Calculations on monoclinic NbS₃Se₃W₂ [Cm] with r2SCAN yield a calculated bandgap of 0.0 eV.
With r2SCAN, we obtain for sulvanite-type Cu3TaS4 [P-43m] (at 300 K) a cubic anharmonicity of the forces at classical thermal amplitudes as a percentage of the harmonic term of 18, a four-phonon scattering as a percentage of all scattering of heat-carrying phonons of 11 and a percentage contribution of tunneling to thermal conductivity of 2.
Calculations on orthorhombic La₂Pt₅Zn₅ [Pmmm] with r2SCAN yield an unscreened Drude ħω_p of 4.69 eV, a minimum principal-axis bare plasma energy ħω_p,min of 3.55 eV, a position of the lowest plasmon resonance of 11.87 eV, a plasmonic quality factor −ε1/ε2 at 633 nm of 0.58, a solar absorptance of an opaque sample of 35 % and a visible light transmittance of a 10 nm film of 37 %.
Calculations on rhombohedral Nb₃O₂₄P₆Sb [R3] with HSE06 yield an optical dielectric constant of 3.28, a refr. index of 1.81, a birefringence δ of 0.037, a normal-incidence reflectivity from ε∞ of 0.083 and an electronic contribution to the polarizability of 50.8 Å³ per formula unit.
With GW (G₀W₀@r2SCAN), we obtain for orthorhombic Ba₂O₇Ta₂ [Cmcm] a calculated minimum vertical gap between the valence and conduction bands of 4.98 eV, a quasi-particle pole strength at the valence band top of 0.76, a quasi-particle pole strength at the conduction band bottom of 0.81, a calculated electronic band gap Eg with SOC included of 4.87 eV and a calculated Eg^dir (with SOC) of 4.90 eV.
With HSE06, we obtain for orthorhombic BiLiOS [Pca2₁] a calculated minimum vertical gap between the valence and conduction bands of 1.41 eV, a calculated electronic band gap Eg with SOC included of 0.78 eV and a calculated Eg^dir (with SOC) of 0.81 eV.
Calculations on monoclinic Na₃Pu₂Se₆V [C2/m] with r2SCAN yield a plasma energy ħω_p of 0.37 eV, a root-mean-square Fermi velocity of 1.09 ×10⁵ m/s, a product of resistivity and mean free path of 433 ×10⁻¹⁶ Ω m², a plasma frequency along the direction where it is lowest of 0.14 eV, a maximum Drude plasma frequency of 0.56 eV and a ρλ product along the best axis of 198 ×10⁻¹⁶ Ω m².
With HSE06, we obtain for monoclinic CdMgP₄Zn₄ [C2/m] a calculated bandgap of 0.6 eV.
With r2SCAN + spin-orbit coupling, we obtain for tetragonal Fe₂Rh₃ [I4/mmm] a m_orb(Fe) for M ∥ a of 0.050 μ_B.
Calculations on 2H-GeSi (P = 6 GPa) with r2SCAN yield a unit-cell edge length a of 3.823 angstrom, a c of 6.323 angstrom, a crystallographic density Dx of 4.180 g/cm³, an average distance from each atom to its closest neighbor of 2.347 angstrom, a minimum distance from Si to its nearest neighbors of 2.347 angstrom and a longest center-to-vertex distance in the Si coordination polyhedron of 2.362 angstrom.
With r2SCAN+rVV10, we obtain for cubic InP(100) covered by cubic Si(100) a shortest interfacial contact distance of 2.25 angstrom.
Calculations on orthorhombic Ba₂CrS₄ [Pnma] with r2SCAN+rVV10 yield a shear modulus G of 19.6 GPa, a modulus of elasticity of 50.8 GPa, a Poisson ratio (ν) of 0.30, a crystallographic density Dx of 4.14 g/cm³, a bulk modulus of elasticity of 40.7 GPa and a universal anisotropy index (5G_V/GR + KV/KR − 6) of 0.29.